According to HSE06, monoclinic Ga2S2Se in Cc, no. 9 has a unit cell volume of 470.6 Å³ and a number of atoms in the cell of 20.